Calculated properties

## hexagonal LiZnGa in P63/mmc
r2SCAN results
crystal density: 5.07 g/cm³
cohesive energy (E_coh): 2.20 eV atom⁻¹
electronic density of states at the Fermi level N(E_F): 0.24 per eV per atom

## tetragonal TlBiO2 in I-4
r²SCAN+rVV10 results
crystal density: 8.07 g/cm³
energy above the convex hull of competing phases: 107 meV/atom
cohesive energy (E_coh): 3.65 eV atom⁻¹

## Ba2LaMg3 in P63/mmc
r2SCAN results
crystal density: 3.57 g/cm³
cohesive energy (E_coh): 2.19 eV atom⁻¹
electronic density of states at the Fermi level N(E_F): 1.00 per eV per atom

## Ba2ScTaS6 in P-3m1
r²SCAN+rVV10 results
crystal density: 4.73 g/cm³
energy above the convex hull of competing phases: 48 meV/atom
cohesive energy (E_coh): 5.51 eV atom⁻¹

## cubic SrMg2Cd in Fm-3m
PBEsol results
crystal density: 4.08 g/cm³
electronic density of states at the Fermi level N(E_F): 0.36 per eV per atom

## Cu4CrBr7 in F-43m
r²SCAN+U results
crystal density: 4.36 g/cm³
energy above the convex hull of competing phases: 70 meV/atom
electronic density of states at the Fermi level N(E_F): 0.31 per eV per atom

## tetragonal La2HfO2N2 in I4/mmm
PBE results
crystal density: 7.75 g/cm³
energy above the convex hull of competing phases: 66 meV/atom
cohesive energy (E_coh): 6.86 eV atom⁻¹

## orthorhombic Pb2OI2 in Ibam
r²SCAN+rVV10 results
crystal density: 7.17 g/cm³
energy above the convex hull of competing phases: 29 meV/atom
cohesive energy (E_coh): 3.36 eV atom⁻¹